First-principles data

Formula & Space group & System & Method & Result \\
\hline
SrCaPdAg & Amm2 & - & r2SCAN meta-GGA & energy above hull 22 meV/atom; cohesive energy 3.18 eV/atom; states at Fermi level 0.44 per eV per atom; unenhanced Sommerfeld coefficient 4.12 mJ/(mol K²); density 5.24 g/cm³ \\
TiCo4Rh & F-43m & - & r2SCAN meta-GGA & energy above hull 56 meV/atom; cohesive energy 5.06 eV/atom; states at Fermi level 0.70 per eV per atom; unenhanced Sommerfeld coefficient 9.90 mJ/(mol K²); density 8.80 g/cm³ \\
wurtsalt ZnZrN2 & - & element: Zn & r²SCAN, harmonic & ratio of the lowest phonon gap's upper edge to its lower (1 if there is no gap) by r2SCAN 1.12; zero-point energy by r2SCAN 63.2 meV per atom; vibrational entropy at 298 K by r2SCAN 82.8 J/(mol K); mean frequency of Zn's vibrations by r2SCAN 163 cm⁻¹; mean force constant of Zn by r2SCAN 129 N/m; root-mean-square displacement of Zn along one axis at 0 K by r2SCAN 0.0436 Å \\
Y3P2Se & I4/mmm & - & r2SCAN meta-GGA & energy above hull 23 meV/atom; cohesive energy 5.60 eV/atom; states at Fermi level 0.25 per eV per atom; unenhanced Sommerfeld coefficient 3.54 mJ/(mol K²); density 4.87 g/cm³ \\